Q: What does G0W0@r2SCAN give for monoclinic KSrN4 [C2/m, No. 12]?
A: The G0W0/r2SCAN relative band narrowing at EF is 8 %, the G0W0 occupied bandwidth (r2SCAN starting point) is 1.67 eV and the G0W0 quasiparticle weight at the Fermi level (r2SCAN starting point) is 0.517.